First-principles data

Compound  Space group  Theory  Cohesive energy by AFQMC [eV per atom]  Share of the cohesive energy that comes from correlation [%]
Cd1 In1 Sb1 Te1  R3m  AFQMC on cohesion (with the RPA's size correction)  2.579  51
Ba2 Cl2 F1 H1  P4/nmm  AFQMC on cohesion (with the RPA's size correction)  4.35  23
Au3AlO4  P-1  AFQMC on cohesion (with the RPA's size correction)  4.11  57